{"formula": "La3AgO5", "sg": "P2_1/m", "xc": "PET-MAD, harmonic, on a structure that the potential relaxed and DFT didn't", "ratio of the lowest phonon gap's upper edge to its lower (1 if there is no gap) by a learned potential": 1, "zero-point energy by a learned potential [meV per atom]": 45.7, "vibrational entropy at 298 K by a learned potential [J/(mol K)]": 254.7}
{"formula": "Li3Sr3Ni4N4", "sg": "Immm", "xc": "DFT-r2SCAN", "energy above hull [meV/atom]": 0.0, "cohesive energy [eV/atom]": 3.99, "states at Fermi level [per eV per atom]": 0.42, "unenhanced Sommerfeld coefficient [mJ/(mol K²)]": 13.9, "density [g/cm³]": 4.08}
{"formula": "Ca4SnS5", "sg": "I4", "xc": "DFT-r2SCAN", "isochoric heat capacity (50 K) [J/(mol K)]": 56, "isochoric heat capacity (100 K) [J/(mol K)]": 147, "isochoric heat capacity (200 K) [J/(mol K)]": 215, "isochoric heat capacity (298 K) [J/(mol K)]": 233, "isochoric heat capacity (600 K) [J/(mol K)]": 245, "isochoric heat capacity (1000 K) [J/(mol K)]": 248}
{"formula": "V4Fe7RhSi4", "sg": "P-43m", "xc": "PBEsol+DMFT", "electronic heat capacity coefficient γ [mJ/(mol K²)]": 103.50}
{"formula": "V5Ge3", "sg": "P6_3/mcm", "case": "(0001) biaxial strain, ε = +3%", "xc": "PBEsol+DMFT", "electronic heat capacity coefficient γ [mJ/(mol K²)]": 33.080}
{"formula": "Sc5NiPt4", "sg": "P4/mmm", "xc": "DFT-r2SCAN", "energy above hull [meV/atom]": 18, "cohesive energy [eV/atom]": 5.89, "states at Fermi level [per eV per atom]": 0.57, "unenhanced Sommerfeld coefficient [mJ/(mol K²)]": 13.3, "density [g/cm³]": 10.2, "formation energy with spin-orbit coupling [eV/atom]": -1.117}
{"formula": "TiAu2", "sg": "I4/mmm", "case": "[100] axis strained uniaxially by +0.8%", "xc": "PBEsol+DMFT", "electronic heat capacity coefficient γ [mJ/(mol K²)]": 7.326}
{"formula": "Ga2SbP", "sg": "I-42d", "xc": "DFT-r2SCAN", "vibrational entropy (50 K) [J/(mol K)]": 14.4, "vibrational entropy (100 K) [J/(mol K)]": 42.8, "vibrational entropy (200 K) [J/(mol K)]": 92.0, "vibrational entropy (298 K) [J/(mol K)]": 126.8, "vibrational entropy (600 K) [J/(mol K)]": 193.2, "vibrational entropy (1000 K) [J/(mol K)]": 243.6}
{"formula": "Sr2RuGaN", "sg": "P4/mmm", "xc": "DFT-r2SCAN", "energy above hull [meV/atom]": 118, "cohesive energy [eV/atom]": 3.94, "states at Fermi level [per eV per atom]": 0.40, "unenhanced Sommerfeld coefficient [mJ/(mol K²)]": 4.70, "density [g/cm³]": 5.45}
{"formula": "Ta2V3Si", "sg": "P6_3/mmc", "xc": "DFT-r2SCAN", "energy above hull [meV/atom]": 36, "cohesive energy [eV/atom]": 6.14, "states at Fermi level [per eV per atom]": 0.90, "unenhanced Sommerfeld coefficient [mJ/(mol K²)]": 12.78, "density [g/cm³]": 10.32, "formation energy with spin-orbit coupling [eV/atom]": -0.377}
{"formula": "CeCl2F4", "sg": "P2/m", "xc": "r²SCAN+rVV10", "energy above hull [meV/atom]": 75, "cohesive energy [eV/atom]": 4.34, "states at Fermi level [per eV per atom]": 0.52, "unenhanced Sommerfeld coefficient [mJ/(mol K²)]": 8.54, "density [g/cm³]": 3.45}
{"formula": "BaSr2Au", "sg": "R-3m", "xc": "DFT-r2SCAN", "energy above hull [meV/atom]": 42, "cohesive energy [eV/atom]": 2.67, "states at Fermi level [per eV per atom]": 0.41, "unenhanced Sommerfeld coefficient [mJ/(mol K²)]": 3.92, "density [g/cm³]": 4.33, "formation energy with spin-orbit coupling [eV/atom]": -0.406}
{"formula": "TiCuP", "sg": "Pnma", "xc": "DFT-r2SCAN", "energy above hull [meV/atom]": 82, "cohesive energy [eV/atom]": 4.78, "states at Fermi level [per eV per atom]": 0.22, "unenhanced Sommerfeld coefficient [mJ/(mol K²)]": 1.59, "density [g/cm³]": 6.04}
{"formula": "La2Pd4Ge3Sb", "sg": "P-4m2", "xc": "DFT-r2SCAN", "energy above hull [meV/atom]": 51, "cohesive energy [eV/atom]": 4.71, "states at Fermi level [per eV per atom]": 0.58, "unenhanced Sommerfeld coefficient [mJ/(mol K²)]": 13.7, "density [g/cm³]": 8.50, "formation energy with spin-orbit coupling [eV/atom]": -0.868}
{"formula": "Nb3O", "sg": "R-3c", "xc": "DFT-r2SCAN", "energy above hull [meV/atom]": 142, "cohesive energy [eV/atom]": 6.50, "states at Fermi level [per eV per atom]": 0.62, "unenhanced Sommerfeld coefficient [mJ/(mol K²)]": 5.84, "density [g/cm³]": 8.22}
{"formula": "CoIrGe4", "sg": "P4/mmm", "xc": "DFT-r2SCAN", "energy above hull [meV/atom]": 71, "cohesive energy [eV/atom]": 4.66, "states at Fermi level [per eV per atom]": 0.40, "unenhanced Sommerfeld coefficient [mJ/(mol K²)]": 5.64, "density [g/cm³]": 9.41, "formation energy with spin-orbit coupling [eV/atom]": -0.092}
{"formula": "ZrTiSe2Te2", "sg": "P2/m", "case": "sheet, 1-layer slab", "xc": "PBEsol+DMFT", "electronic heat capacity coefficient γ [mJ/(mol K²)]": 3.678}
{"formula": "Li4YAs2", "sg": "R-3m", "xc": "r²SCAN, harmonic, at constant volume", "harmonic heat capacity at 298 K by r2SCAN [J/(mol K)]": 150.5}
{"formula": "amorphous Ta89Sc11 oxide", "xc": "r²SCAN+rVV10", "remark": "a learned potential made the glass", "vibrational entropy at 300 K [k_B per atom]": 2.41, "zero-point energy [meV/atom]": 72.0}
{"formula": "La2Ir4AsP3", "sg": "P-4m2", "xc": "DFT-r2SCAN", "energy above hull [meV/atom]": 62, "cohesive energy [eV/atom]": 5.98, "states at Fermi level [per eV per atom]": 0.41, "unenhanced Sommerfeld coefficient [mJ/(mol K²)]": 9.7, "density [g/cm³]": 11.6, "formation energy with spin-orbit coupling [eV/atom]": -1.030}
{"formula": "ReFeP", "case": "(010) film, about 8 Å thick, with ruthenium in place of the outermost iron", "xc": "PBEsol+DMFT", "electronic heat capacity coefficient γ [mJ/(mol K²)]": 7.710}
{"formula": "Mg2Ru2P", "sg": "P4/mbm", "xc": "DFT-r2SCAN", "energy above hull [meV/atom]": 0.0, "cohesive energy [eV/atom]": 4.35, "states at Fermi level [per eV per atom]": 0.27, "unenhanced Sommerfeld coefficient [mJ/(mol K²)]": 3.20, "density [g/cm³]": 5.98}
{"formula": "ZnIn5Te8", "sg": "C2", "xc": "r²SCAN+rVV10", "energy above hull [meV/atom]": 52, "cohesive energy [eV/atom]": 2.89, "states at Fermi level [per eV per atom]": 0.40, "unenhanced Sommerfeld coefficient [mJ/(mol K²)]": 13.0, "density [g/cm³]": 5.64, "formation energy with spin-orbit coupling [eV/atom]": -0.393}
{"formula": "Zr3Bi2", "sg": "Pnma", "xc": "r²SCAN+rVV10", "energy above hull [meV/atom]": 37, "cohesive energy [eV/atom]": 5.06, "states at Fermi level [per eV per atom]": 0.54, "unenhanced Sommerfeld coefficient [mJ/(mol K²)]": 6.35, "density [g/cm³]": 9.26, "formation energy with spin-orbit coupling [eV/atom]": -0.425}
{"formula": "Ta2Pt9Cu", "sg": "P4/mmm", "xc": "DFT-r2SCAN", "energy above hull [meV/atom]": 7, "cohesive energy [eV/atom]": 6.50, "states at Fermi level [per eV per atom]": 0.44, "unenhanced Sommerfeld coefficient [mJ/(mol K²)]": 12.4, "density [g/cm³]": 19.79, "formation energy with spin-orbit coupling [eV/atom]": -0.570}
{"formula": "Ba3Rh2Ga9", "sg": "Immm", "xc": "DFT-r2SCAN", "energy above hull [meV/atom]": 101, "cohesive energy [eV/atom]": 3.55, "states at Fermi level [per eV per atom]": 0.35, "unenhanced Sommerfeld coefficient [mJ/(mol K²)]": 11.8, "density [g/cm³]": 6.54}
{"formula": "Ba4IrAg", "sg": "C2/c", "xc": "DFT-r2SCAN", "energy above hull [meV/atom]": 57, "cohesive energy [eV/atom]": 3.21, "states at Fermi level [per eV per atom]": 0.39, "unenhanced Sommerfeld coefficient [mJ/(mol K²)]": 5.52, "density [g/cm³]": 5.79, "formation energy with spin-orbit coupling [eV/atom]": -0.166}
{"formula": "Li2Pd3Ag4", "sg": "C2/m", "xc": "DFT-r2SCAN", "energy above hull [meV/atom]": 22, "cohesive energy [eV/atom]": 3.19, "states at Fermi level [per eV per atom]": 0.30, "unenhanced Sommerfeld coefficient [mJ/(mol K²)]": 6.39, "density [g/cm³]": 9.03}
{"formula": "Nd3Si2O8Cl", "sg": "C2/c", "xc": "DFT-r2SCAN", "isochoric heat capacity (50 K) [J/(mol K)]": 49, "isochoric heat capacity (100 K) [J/(mol K)]": 119, "isochoric heat capacity (200 K) [J/(mol K)]": 206, "isochoric heat capacity (298 K) [J/(mol K)]": 255, "isochoric heat capacity (600 K) [J/(mol K)]": 315, "isochoric heat capacity (1000 K) [J/(mol K)]": 336}
{"formula": "Ta3Nb2V", "sg": "C2/m", "xc": "DFT-r2SCAN", "energy above hull [meV/atom]": 50, "cohesive energy [eV/atom]": 6.89, "states at Fermi level [per eV per atom]": 1.13, "unenhanced Sommerfeld coefficient [mJ/(mol K²)]": 16.02, "density [g/cm³]": 12.36, "formation energy with spin-orbit coupling [eV/atom]": 0.008}
{"formula": "SrMg10Ag2", "sg": "Fmmm", "xc": "DFT-r2SCAN", "energy above hull [meV/atom]": 23, "cohesive energy [eV/atom]": 1.99, "states at Fermi level [per eV per atom]": 0.60, "unenhanced Sommerfeld coefficient [mJ/(mol K²)]": 18.3, "density [g/cm³]": 3.01}
{"formula": "Sr2Ag4Zn", "sg": "P2_1/m", "xc": "DFT-r2SCAN", "energy above hull [meV/atom]": 43, "cohesive energy [eV/atom]": 2.59, "states at Fermi level [per eV per atom]": 0.39, "unenhanced Sommerfeld coefficient [mJ/(mol K²)]": 6.51, "density [g/cm³]": 6.53}